Calculated properties

Q: What does HSE06+SOC give for conduction-band electrons in Li4 P2 S6 (space group No. 164)?
A: The (S²σ/τ)_max at T = 300 K is 13 ×10¹⁰ W/(m K² s), the (S²σ/τ)_max at T = 600 K is 35 ×10¹⁰ W/(m K² s) and the (S²σ/τ)_max at T = 900 K is 51 ×10¹⁰ W/(m K² s).

Q: What does r2SCAN meta-GGA give for La2Au4ZnSn (space group P-3m1)?
A: The lanthanum 5d occupation number per atom is 2.3, the occupied La 5d band center relative to the Fermi level is -2.75 eV, the lanthanum 4f occupation number per atom is 0.2, the occupied La 4f band center relative to the Fermi level is -2.40 eV, the gold 5d occupation number per atom is 9.6 and the occupied Au 5d band center relative to the Fermi level is -4.74 eV.

Task: estimate the r2SCAN meta-GGA result for Ir1 La2 Pt1 (space group No. 164).
Answer: absorptive part ε2 of the interband dielectric function averaged from 800 to 2500 nm 20

Task: estimate the r2SCAN+rVV10 result for the (001) face of Bi4 Li5 S9 (space group No. 139).
Answer: vacuum work function 5.22 eV

Q: What does r2SCAN meta-GGA give for Ge1 O6 Sn1 Ti1 (space group No. 163) (at 600 K)?
A: The a-axis κph within one 100 nm crystallite is 4.9 W/(m·K), the lattice thermal conductivity κL of an individual 100 nm crystallite along the b axis is 4.9 W/(m·K) and the lattice contribution to the thermal conductivity along c within one grain of size 100 nm is 5.2 W/(m·K).

Q: What does r2SCAN+rVV10 give for a-Se₀.₃₇Ge₀.₂₉S₀.₂₂Sb₀.₁₂ (remark: a learned potential made the glass; this method failed its lab check; its conductivities tend to be low)?
A: The thermal conductivity at 600 K from Allen-Feldman theory is 0.173 W/(m·K).

Task: estimate the r2SCAN+rVV10 result for Ga1 La4 O1 Sb1 (space group No. 63).
Answer: oxygen 2p occupation number per atom 4.6 and occupied O 2p band center relative to the Fermi level -5.25 eV

Q: What does HISS give for InGa3P3As (space group P3m1) (remark: without LO-TO splitting)?
A: The highest phonon wavenumber at q = 0 (without LO–TO splitting) is 398 cm-1.

Task: estimate the r2SCAN+rVV10 result for Ge1 Hg1 Te1 (space group No. 156) (at 300 K) (remark: metallic, and in good metals electrons carry most of the heat; the lattice part leaves out scattering by electrons, so may be too high).
Answer: κL,a 1.1 W/(m·K), lattice thermal conductivity along the b axis 1.1 W/(m·K) and LTC along the c-axis 0.80 W/(m·K)

Q: What does r2SCAN+rVV10 give for Se6 Ti2 Zr1 (space group No. 12)?
A: The Zr 4d projected DOS at the Fermi level (states/eV per Zr atom) is 0.084, the Ti 3d projected DOS at the Fermi level (states/eV per Ti atom) is 0.17 and the Se 4p projected DOS at the Fermi level (states/eV per Se atom) is 0.035.

Q: What does r2SCAN+rVV10 give for C₁₁H₁₆Cl₂N₂O₂Zn (space group No. 2)?
A: The volume is 9.5 A^3/atom.

Q: What does r2SCAN meta-GGA give for Rb2NbSeCl5 (space group I4mm) (at 2 GPa)?
A: The calculated Eg (direct) is 1.690 eV.

Q: What does r2SCAN meta-GGA give for Bi1 Cu6 O8 (space group No. 225)?
A: The magnetization M is 0.00 Bohr magnetons per atom.

Q: What does r2SCAN meta-GGA give for In6 Rh1 (space group No. 123) (remark: elastically unstable)?
A: The elastic stiffness C11 is 84.4 GPa, the elastic stiffness C12 is 46.6 GPa, the elastic stiffness C13 is 45.8 GPa, the elastic stiffness C33 is 69.3 GPa, the elastic stiffness C44 is -5.0 GPa and the elastic stiffness C66 is 14.1 GPa.

Task: estimate the r2SCAN+rVV10 result for As2 Ba1 F12 (space group No. 2).
Answer: shear modulus 15.5 GPa, Young's modulus 38.6 GPa, Poisson's ratio 0.24, density ρ 4.38 g/cm3, bulk modulus 24.6 GPa and universal anisotropy index A^U 1.2

Q: What does MACE-MPA-0 (machine-learned potential) give for Ca3 Ga1 O1 (space group No. 221) (-0.8% biaxial strain in the (001) plane)?
A: The energy difference ΔE with respect to the unstrained lattice is 0.658 meV atom⁻¹ and the mean in-plane stress (negative in compression) is -0.602 GPa.